Calculated properties

- PbCrPa₂O₈ (space group Cmmm, orthorhombic): r2SCAN formation energy relative to the convex hull 185 meV atom⁻¹, cohesive energy per atom 6.34 eV per atom, theoretical density 8.31 g/cc, formation energy with SOC -2.849 eV per atom
- EuCO₂Cl (space group C2/m, monoclinic): r2SCAN density-of-states mass of conduction electrons 7.7 m₀, CB effective density of states at 300 K 5.3e+20 per cm³, ΔE to next CB (same spin) 2.07 eV, energy offset to the CBM of the other spin channel 0.10 eV, hole density-of-states effective mass 42 m₀, effective density of states for holes at T = 300 K 6.8e+21 per cm³